{"formula": "Sc₂Si", "sg": "P6₃/mmc", "xc": "r2SCAN", "remark": "without LO-TO splitting", "highest zone-center phonon frequency [cm-1]": 327}
{"formula": "ordered Rb₀.₅Li₃.₅SiO₄", "sg": "C2/m", "xc": "r2SCAN", "remark": "has imaginary modes; without LO-TO splitting", "highest zone-center phonon frequency [cm-1]": 944}